Simulation summary

La8Hg2Ag (C2/m) | r2SCAN | unit cell volume (Z = 2) 719.2 Å³ | volume per atom 32.69 Å³
Lu<sub>2</sub>LaO<sub>3</sub>N (Pnma) | r2SCAN | cell volume (28 atoms) 394.2 Å³ | volume per atom 14.08 Å³
stannic oxide (SnO<sub>2</sub>) (Fd-3m) | rigid-ion Morse (force field) | unit-cell volume (24 atoms) 695.5 Å³ | volume per atom 28.98 Å³
YVGe3 (P63/mmc) | r2SCAN | unit cell volume 185.1 Å³ | number of formula units Z 2
K2Ti12O25 (P1) | HSE06 | unit cell volume 984.4 Å³ | number of atoms in the cell 78
Ga3NSbAs (Cc) | HSE06 | volume of the unit cell (Z = 4) 479.9 Å³
TiMo2Al (F-43m) | r2SCAN | cell volume V (Z = 4) 248.1 Å³ | volume per atom 15.50 Å³
Hf<sub>2</sub>ZnN<sub>3</sub>I (P4/mmm) | PET-OMat-S (machine-learned potential) | unit cell volume 106.4 Å³ | number of formula units Z 1
silver thiogallate (AgGaS<sub>2</sub>) (R3m) | r2SCAN | unit-cell volume (hexagonal axes, 12 atoms) 228.9 Å³ | volume per atom 19.07 Å³
NiSr<sub>2</sub>O<sub>3</sub>Cl (P4/nmm) | PBEsol | cell volume V (14 atoms) 208.1 Å³ | volume per atom 14.86 Å³
rock salt sodium hydride | r2SCAN | unit cell volume 109.8 Å³ | number of atoms in the cell 8
YAl4BN6 (P3m1) | PBEsol | unit cell volume (Z = 1) 129.3 Å³
WZ indium(III) phosphide | MACE-MPA-0+D3(BJ) (machine-learned potential) | volume of the unit cell (4 atoms) 103.5 Å³
NaInSeS (R3m) | r2SCAN+rVV10 | cell volume (hexagonal axes) 265.7 Å³ | number of atoms in the cell 12
bismuth(III) oxide (Bi<sub>2</sub>O<sub>3</sub>) (P4/nmm) | r2SCAN+D4 | cell volume V 166.5 Å³ | number of atoms in the cell 10
InZn<sub>2</sub>Sc<sub>3</sub> (P4/mmm) | r2SCAN | volume of the conventional unit cell 118.3 Å³ | number of atoms in the cell 6